First-principles data

compound & symmetry & theory & result \\
\hline
Mo2OsB2 & Pnnm & r²SCAN & states at the Fermi level per eV per atom of its element (Mo 4d) 0.87; states at the Fermi level per eV per atom of its element (Os 5d) 0.77; states at the Fermi level per eV per atom of its element (B 2p) 0.10 \\
orthorhombic Al3Pd & Pnma & r²SCAN & states at the Fermi level per eV per atom of its element (Pd 4d) 0.099; states at the Fermi level per eV per atom of its element (Al 3p) 0.21 \\
orthorhombic Pd2LaSi & Pnma & r²SCAN & states at the Fermi level per eV per atom of its element (La 5d) 0.52; states at the Fermi level per eV per atom of its element (La 4f) 0.055; states at the Fermi level per eV per atom of its element (Pd 4d) 0.18; states at the Fermi level per eV per atom of its element (Si 3p) 0.42 \\
In5GaSn & Imma & r²SCAN & states at the Fermi level per eV per atom of its element (In 5s) 0.12; states at the Fermi level per eV per atom of its element (In 5p) 0.32; states at the Fermi level per eV per atom of its element (Ga 4s) 0.13; states at the Fermi level per eV per atom of its element (Ga 4p) 0.31; states at the Fermi level per eV per atom of its element (Sn 5s) 0.080; states at the Fermi level per eV per atom of its element (Sn 5p) 0.48 \\
V3Ru2Pt3 & Immm & r²SCAN & states at the Fermi level per eV per atom of its element (V 3d) 1.09; states at the Fermi level per eV per atom of its element (Ru 4d) 0.82; states at the Fermi level per eV per atom of its element (Pt 5d) 0.28 \\
tetragonal Ga2Pd7Y & I4/mmm & r²SCAN & states at the Fermi level per eV per atom of its element (Y 4d) 0.23; states at the Fermi level per eV per atom of its element (Pd 4d) 0.061; states at the Fermi level per eV per atom of its element (Ga 4s) 0.080; states at the Fermi level per eV per atom of its element (Ga 4p) 0.16 \\
monoclinic Zn2MgSr2 & C2/c & r²SCAN & states at the Fermi level per eV per atom of its element (Sr 4d) 1.06; states at the Fermi level per eV per atom of its element (Zn 3d) 0.005 \\
monoclinic AgSrGe2 & P21/m & r²SCAN & states at the Fermi level per eV per atom of its element (Sr 4d) 0.26; states at the Fermi level per eV per atom of its element (Ag 4d) 0.052; states at the Fermi level per eV per atom of its element (Ge 4s) 0.030; states at the Fermi level per eV per atom of its element (Ge 4p) 0.25 \\
ScMgIr4Ga2 & P4/mmm & r²SCAN & states at the Fermi level per eV per atom of its element (Sc 3d) 0.14; states at the Fermi level per eV per atom of its element (Ir 5d) 0.19; states at the Fermi level per eV per atom of its element (Ga 4s) 0.027; states at the Fermi level per eV per atom of its element (Ga 4p) 0.10 \\
monoclinic Pt2RhRu & Cm & r²SCAN & states at the Fermi level per eV per atom of its element (Ru 4d) 1.25; states at the Fermi level per eV per atom of its element (Rh 4d) 1.13; states at the Fermi level per eV per atom of its element (Pt 5d) 0.78 \\
monoclinic In3Ni2Mg2 & C2/m & r²SCAN & states at the Fermi level per eV per atom of its element (Ni 3d) 0.32; states at the Fermi level per eV per atom of its element (In 5s) 0.039; states at the Fermi level per eV per atom of its element (In 5p) 0.29 \\
rhombohedral Re2YBa4O12 & R-3m & r²SCAN & states at the Fermi level per eV per atom of its element (Ba 5d) 0.088; states at the Fermi level per eV per atom of its element (Y 4d) 0.14; states at the Fermi level per eV per atom of its element (Re 5d) 1.43; states at the Fermi level per eV per atom of its element (O 2p) 0.14 \\
Mg2NiAuN & P4/mmm & r²SCAN & states at the Fermi level per eV per atom of its element (Ni 3d) 0.37; states at the Fermi level per eV per atom of its element (Au 5d) 0.014; states at the Fermi level per eV per atom of its element (N 2p) 0.16 \\
orthorhombic Zr2Ge & Pnma & r²SCAN & states at the Fermi level per eV per atom of its element (Zr 4d) 0.89; states at the Fermi level per eV per atom of its element (Ge 4s) 0.012; states at the Fermi level per eV per atom of its element (Ge 4p) 0.15 \\
Ba3InGaSi2 & Imm2 & r²SCAN & states at the Fermi level per eV per atom of its element (Ba 5d) 0.53; states at the Fermi level per eV per atom of its element (In 5s) 0.035; states at the Fermi level per eV per atom of its element (In 5p) 0.25; states at the Fermi level per eV per atom of its element (Ga 4s) 0.037; states at the Fermi level per eV per atom of its element (Ga 4p) 0.26; states at the Fermi level per eV per atom of its element (Si 3p) 0.18 \\
monoclinic Pt8RuFe2 & C2/m & r²SCAN & states at the Fermi level per eV per atom of its element (Fe 3d) 0.69; states at the Fermi level per eV per atom of its element (Ru 4d) 1.17; states at the Fermi level per eV per atom of its element (Pt 5d) 0.67 \\
tetragonal ZnPt2ScBa & I-4m2 & r²SCAN & states at the Fermi level per eV per atom of its element (Ba 5d) 0.65; states at the Fermi level per eV per atom of its element (Sc 3d) 0.78; states at the Fermi level per eV per atom of its element (Pt 5d) 0.14; states at the Fermi level per eV per atom of its element (Zn 3d) 0.009 \\
FeB-type YNi & Pnma & r²SCAN & states at the Fermi level per eV per atom of its element (Y 4d) 0.76; states at the Fermi level per eV per atom of its element (Ni 3d) 0.33 \\
La2NiRhGe4 & Amm2 & r²SCAN & states at the Fermi level per eV per atom of its element (La 5d) 0.50; states at the Fermi level per eV per atom of its element (La 4f) 0.089; states at the Fermi level per eV per atom of its element (Ni 3d) 0.59; states at the Fermi level per eV per atom of its element (Rh 4d) 0.43; states at the Fermi level per eV per atom of its element (Ge 4s) 0.046; states at the Fermi level per eV per atom of its element (Ge 4p) 0.28 \\
cubic InPtBa & P213 & r²SCAN & states at the Fermi level per eV per atom of its element (Ba 5d) 0.45; states at the Fermi level per eV per atom of its element (Pt 5d) 0.20; states at the Fermi level per eV per atom of its element (In 5s) 0.050; states at the Fermi level per eV per atom of its element (In 5p) 0.68 \\
hexagonal SnGaHf4N2 & P-6m2 & r²SCAN & states at the Fermi level per eV per atom of its element (Hf 5d) 0.53; states at the Fermi level per eV per atom of its element (Ga 4s) 0.022; states at the Fermi level per eV per atom of its element (Ga 4p) 0.21; states at the Fermi level per eV per atom of its element (Sn 5s) 0.043; states at the Fermi level per eV per atom of its element (Sn 5p) 0.20; states at the Fermi level per eV per atom of its element (N 2p) 0.075 \\
monoclinic Au3Pt2Ba8 & C2/m & r²SCAN & states at the Fermi level per eV per atom of its element (Ba 5d) 0.74; states at the Fermi level per eV per atom of its element (Pt 5d) 0.052; states at the Fermi level per eV per atom of its element (Au 5d) 0.019 \\
orthorhombic CeLaSi3 & Cmcm & r²SCAN & states at the Fermi level per eV per atom of its element (La 5d) 0.43; states at the Fermi level per eV per atom of its element (La 4f) 0.13; states at the Fermi level per eV per atom of its element (Ce 5d) 0.56; states at the Fermi level per eV per atom of its element (Ce 4f) 0.65; states at the Fermi level per eV per atom of its element (Si 3p) 0.20 \\
orthorhombic GaZn14Mg & Amm2 & r²SCAN & states at the Fermi level per eV per atom of its element (Zn 3d) 0.006; states at the Fermi level per eV per atom of its element (Ga 4s) 0.10; states at the Fermi level per eV per atom of its element (Ga 4p) 0.34 \\
tetragonal BiGa3Pd4La2 & P-4m2 & r²SCAN & states at the Fermi level per eV per atom of its element (Bi 6p) 0.33 \\
orthorhombic AlRh4Mn3 & Pmmm & r²SCAN & states at the Fermi level per eV per atom of its element (Mn 3d) 0.39; states at the Fermi level per eV per atom of its element (Rh 4d) 0.49; states at the Fermi level per eV per atom of its element (Al 3p) 0.15 \\
tetragonal IrMnLaGe2 & I-4m2 & r²SCAN & states at the Fermi level per eV per atom of its element (La 5d) 0.48; states at the Fermi level per eV per atom of its element (La 4f) 0.070; states at the Fermi level per eV per atom of its element (Mn 3d) 0.39; states at the Fermi level per eV per atom of its element (Ir 5d) 0.49; states at the Fermi level per eV per atom of its element (Ge 4s) 0.020; states at the Fermi level per eV per atom of its element (Ge 4p) 0.20 \\
trigonal Zn2Pt3Ti & P-3m1 & r²SCAN & states at the Fermi level per eV per atom of its element (Ti 3d) 1.06; states at the Fermi level per eV per atom of its element (Pt 5d) 0.39; states at the Fermi level per eV per atom of its element (Zn 3d) 0.008 \\
KZr2F8 & C2/m & r²SCAN & states at the Fermi level per eV per atom of its element (Zr 4d) 1.23; states at the Fermi level per eV per atom of its element (F 2p) 0.036 \\
orthorhombic Ru3Ho2Ge5 & Ibam & r²SCAN & states at the Fermi level per eV per atom of its element (Ho 5d) 0.12; states at the Fermi level per eV per atom of its element (Ru 4d) 0.21; states at the Fermi level per eV per atom of its element (Ge 4s) 0.010; states at the Fermi level per eV per atom of its element (Ge 4p) 0.086 \\
orthorhombic Ag6Mg5Ca & Immm & r²SCAN & states at the Fermi level per eV per atom of its element (Ca 3d) 0.47; states at the Fermi level per eV per atom of its element (Ag 4d) 0.025 \\
tetragonal CrV4Si3 & I4/mcm & r²SCAN & states at the Fermi level per eV per atom of its element (V 3d) 0.95; states at the Fermi level per eV per atom of its element (Cr 3d) 0.60; states at the Fermi level per eV per atom of its element (Si 3p) 0.090 \\